BaPdS2 in Cmcm by r²SCAN+rVV10 => density 5.05 g/cm³, energy above competing phases 15 meV/atom, cohesive energy 4.65 eV/atom
CdTiTa in P4/nmm by r²SCAN => density 10.17 g/cm³, mean distance to the nearest neighbour 2.854 Å, lattice constant a 3.301 Å, lattice constant c 10.22 Å, mean distance from the Cd site to its 13 nearest neighbours 3.112 Å
HfMnP in Pnma by revTPSS => density 10.53 g/cm³, states at Fermi level 0.33 per eV per atom
amorphous Se0.52Te0.21As0.18P0.09 by r²SCAN+rVV10 (remark: a learned potential made the glass) => density 4.600 g/cm³, Young's modulus 17.547 GPa, mean coordination 2.310, mean bond length 2.461 Å, formation energy 0.020 eV/atom
Ag2CdGeO4 in Pbcn, #60 by r²SCAN => density 7.28 g/cm³, energy above competing phases 1 meV/atom, cohesive energy 3.85 eV/atom
amorphous Te0.32Se0.24As0.22Sb0.22 by r²SCAN+rVV10 (remark: a learned potential made the glass) => density 5.39 g/cm³
V2AlN in P6_3/mmc, #194 by r²SCAN => density 5.08 g/cm³, energy above competing phases 33 meV/atom, cohesive energy 5.33 eV/atom, states at Fermi level 0.50 per eV per atom
amorphous Nb0.6La0.35Ti0.05Ox by r²SCAN+rVV10 (remark: a learned potential made the glass) => density 5.219 g/cm³, Young's modulus 78.4 GPa, mean coordination of the cations 6.40, mean bond length 2.198 Å, formation energy -3.23 eV/atom
Ta3NbCo4Ge4 in P-43m, #215, +0.5% uniaxial deformation along [110] by HSE06 => density 10.71 g/cm³, mean distance to the nearest neighbour 2.441 Å, shortest distance from Ta to its first shell of neighbours 2.442 Å, longest distance from Ta to its first shell of neighbours 2.451 Å, mean transverse strain -0.130 %
Cs2WO2F4 in C2/c by r²SCAN => density 5.37 g/cm³, energy above competing phases -74 meV/atom, cohesive energy 4.96 eV/atom
Pt2InTe3 in P-3m1 by r²SCAN+rVV10 => density 9.91 g/cm³, energy above competing phases 1 meV/atom, cohesive energy 4.22 eV/atom, states at Fermi level 0.26 per eV per atom
ThRhIn in P-62m, #189 by r²SCAN => density 11.02 g/cm³, energy above competing phases -41 meV/atom, cohesive energy 5.45 eV/atom, states at Fermi level 0.69 per eV per atom